{"compound": "Al2CaSrGe2", "space_group": "P-6m2", "method": "PBEsol", "unit-cell volume [Å³]": 139.3, "number of formula units Z": 1}
{"compound": "ZnMgSi2P4", "space_group": "I-4", "method": "r²SCAN+rVV10", "volume of the conventional unit cell [Å³]": 315.5, "number of formula units Z": 2}
{"compound": "MnFe3P2", "space_group": "Pm", "method": "r²SCAN", "volume of the unit cell (Z = 3) [Å³]": 204.3}
{"compound": "Ni3CoSi2", "space_group": "P2_1/m", "method": "PBEsol", "conventional cell volume [Å³]": 126.5, "number of atoms in the cell": 12}
{"compound": "PbCoNa2O4", "space_group": "C2/m", "method": "PET-OMat-S (machine-learned potential)", "cell volume (16 atoms) [Å³]": 200.4}
{"compound": "CoHfC2", "space_group": "P4/nmm", "method": "r²SCAN", "unit cell volume (Z = 2) [Å³]": 79.12}
{"compound": "Al4RhEuSi2", "space_group": "P4/mmm", "method": "r²SCAN", "volume of the unit cell [Å³]": 143.2, "number of formula units Z": 1}
{"compound": "Mo3Nb2Hf", "space_group": "Cmmm", "method": "PET-OMat-S (machine-learned potential)", "unit cell volume [Å³]": 208.6, "number of formula units Z": 2, "volume per atom [Å³]": 17.39}
{"compound": "TiWO2(PO4)2", "space_group": "P4/n", "method": "r²SCAN+rVV10", "cell volume (Z = 2) [Å³]": 314.4, "volume per atom [Å³]": 11.23}
{"compound": "SnCs4TeS3", "space_group": "R3m", "method": "PET-OMAD-S (machine-learned potential)", "unit cell volume (hexagonal axes) [Å³]": 1077, "number of atoms in the cell": 27}
{"compound": "Ge2Si3", "space_group": "R3m", "method": "PBE", "unit cell volume (hexagonal axes, 30 atoms) [Å³]": 649.4}
{"compound": "silver zinc phosphate (AgZnPO4)", "space_group": "I-4", "method": "PBEsol", "unit-cell volume (Z = 2) [Å³]": 196.2}
{"compound": "Hf2TiSe6", "space_group": "C2/m", "method": "r²SCAN+D3(BJ)", "cell volume V (Z = 2) [Å³]": 433.3}
{"compound": "MoTiC", "space_group": "Cm", "method": "LAK", "unit-cell volume [Å³]": 232.2, "number of atoms in the cell": 18, "volume per atom [Å³]": 12.90}
{"compound": "CdMgSTe", "space_group": "Pmc2_1", "method": "SevenNet-0 (machine-learned potential)", "unit cell volume [Å³]": 235.7, "number of formula units Z": 2, "volume per atom [Å³]": 29.47}
{"compound": "cobalt(II) oxide (CoO)", "space_group": "I-4m2", "method": "PBE", "volume of the unit cell (Z = 2) [Å³]": 45.24, "volume per atom [Å³]": 11.31}
{"compound": "CaGe", "space_group": "Cmcm", "method": "PBEsol", "unit cell volume [Å³]": 192.0, "number of formula units Z": 4, "volume per atom [Å³]": 24.00}
{"compound": "Al13MgNaTe20", "space_group": "P1", "method": "r²SCAN+rVV10", "unit-cell volume (Z = 1) [Å³]": 1111, "volume per atom [Å³]": 31.73}
{"compound": "Sn2BiTaO6", "space_group": "I4/m", "method": "SevenNet-0 (machine-learned potential)", "cell volume (Z = 2) [Å³]": 303.6}
{"compound": "Hf5FeTe2", "space_group": "I4/mcm", "method": "r²SCAN+rVV10", "unit cell volume [Å³]": 646.7, "number of formula units Z": 4, "volume per atom [Å³]": 20.21}
{"compound": "AsInS2Te", "space_group": "Imm2", "method": "PBE", "cell volume V [Å³]": 630.4, "number of formula units Z": 4}
{"compound": "TaHf2C3", "space_group": "C2/m", "method": "PBEsol", "conventional cell volume [Å³]": 283.2, "number of formula units Z": 4, "volume per atom [Å³]": 11.80}
{"compound": "orthorhombic nickel monosilicide", "space_group": "Pnma", "method": "PBEsol", "unit-cell volume (8 atoms) [Å³]": 94.45}
{"compound": "YBi3O6", "space_group": "Ia-3", "method": "r²SCAN", "volume of the unit cell (80 atoms) [Å³]": 1321, "volume per atom [Å³]": 16.51}
{"compound": "2-MnP4", "space_group": "P-1", "method": "r²SCAN", "unit cell volume [Å³]": 145.0, "number of atoms in the cell": 10}
{"compound": "SrLa3Ru", "space_group": "Pm-3m", "method": "r²SCAN", "unit cell volume [Å³]": 186.8, "number of atoms in the cell": 5}
{"compound": "AlInAsSb", "space_group": "R3m", "method": "r²SCAN", "cell volume V (hexagonal axes) [Å³]": 346.9, "number of formula units Z": 3}
{"compound": "KH2N", "space_group": "I-4", "method": "MACE-MPA-0 (machine-learned potential)", "unit cell volume [Å³]": 621.0, "number of atoms in the cell": 32}
{"compound": "SnHfS4", "space_group": "P-3m1", "method": "PBE+D3(BJ)", "conventional cell volume (6 atoms) [Å³]": 132.6}
{"compound": "AlMo", "space_group": "Fd-3m", "method": "SevenNet-0 (machine-learned potential)", "unit cell volume [Å³]": 249.4, "number of formula units Z": 8, "volume per atom [Å³]": 15.59}
{"compound": "Cu7AgO4", "space_group": "P2/m", "method": "MACE-MPA-0+D3(BJ) (machine-learned potential)", "unit cell volume (12 atoms) [Å³]": 158.6}
{"compound": "Pd5RhBa8", "space_group": "I-4", "method": "r²SCAN", "unit-cell volume [Å³]": 927.4, "number of atoms in the cell": 28}